AgCl6K2V (I4/m, no. 87) was studied in HSE06, where its calculated bandgap equals 2.90 eV. ZrNiGe2 (P4/nmm) was studied in r2SCAN, where its calculated bandgap equals 0.00 eV. Within optB88-vdW, Nb5Si4Ta (P4/m, no. 83) is found to have a calculated bandgap of 0.00 eV. MgS6Zn5 (C222, no. 21) (-3% [001] uniaxial strain, lateral dimensions fixed) was studied in HSE06, where its calculated bandgap equals 3.61 eV.